First-principles data

Sr$_3$Ru$_4$Ga$_4$ (space group I-43m, #217) was studied in r2SCAN, where its G equals 41.9 GPa, its Young modulus equals 108 GPa, its transverse contraction ratio equals 0.29, its mass density equals 6.69 g/cc, its modulus of hydrostatic compression equals 87.9 GPa and its elastic anisotropy index Aᵁ equals 0.00.
Within r²SCAN+rVV10, K$_2$Ag$_2$HfTe$_4$ (space group C222, #21) is found to have an EFG V$_{zz}$ (K) of -0.51 ×10²¹ V/m², an EFG asymmetry parameter η at the K site of 0.77, a modulus of the potassium nuclear quadrupole coupling e²Qq/h of 0.743 MHz, a max. NQR freq. (K) of 0.406 MHz, an EFG V$_{zz}$ (Hf) of -1.29 ×10²¹ V/m² and an EFG asymmetry parameter η at the Hf site of 0.35.
Within HSE06 + spin-orbit coupling, n-type conduction in LiMgAuSn (space group F-43m, #216) is found to have a highest power factor normalised by the relaxation time at 300 K of 0.024 ×10¹⁰ W/(m K² s), a highest power factor normalised by the relaxation time at 600 K of 0.22 ×10¹⁰ W/(m K² s) and a highest power factor normalised by the relaxation time at 900 K of 1.0 ×10¹⁰ W/(m K² s).
amorphous Si74Mg19B7 oxide was studied in r²SCAN+rVV10 (remark: a learned potential made the glass), where its ρ equals 2.295 g/cc, its Young modulus equals 66.357 GPa, its mean cation coordination number equals 4.023, its average bond distance equals 1.691 Å and its energy of formation equals -2.925 eV per atom.